Simulation summary

The (001) face of Ba₅Nb₂O₉(O₂) (space group C2/c) (terminated by a half-occupied layer of O, with Ba beneath) was studied in r2SCAN, where its ESS − EV (filled surface states) equals 0.18 eV and its mean in-plane tensile surface stress equals 0.9 N/m.
Within HSE03, Ag₂ScPd₂ (space group C2/m) is found to have a computed bandgap energy of 0.00 eV.